Computed values

* Sc₃CoPt₂ (P4/mmm), (001) biaxial strain, ε = -0.75%: PBEsol+DMFT Sommerfeld coefficient γ 12.954 mJ/(mol K²)
* ScIr₆Al₅ (Immm): r²SCAN energy above hull (E_hull) 3 meV/atom, energy of cohesion 6.45 eV atom⁻¹, electronic DOS g(EF) 0.16 per eV per atom, bare Sommerfeld coefficient 4.6 mJ/(mol K²), density 13.28 g/cm3, formation enthalpy with spin-orbit coupling -1.028 eV atom⁻¹
* In₂CoNiSb₂ (R3m): PBEsol+DMFT Sommerfeld coefficient γ 5.886 mJ/(mol K²)
* Ru2SnSi (P4/mmm): r²SCAN energy above hull (E_hull) 102 meV/atom, energy of cohesion 5.42 eV atom⁻¹, electronic DOS g(EF) 0.28 per eV per atom, bare Sommerfeld coefficient 2.64 mJ/(mol K²), density 10.02 g/cm3, formation enthalpy with spin-orbit coupling -0.287 eV atom⁻¹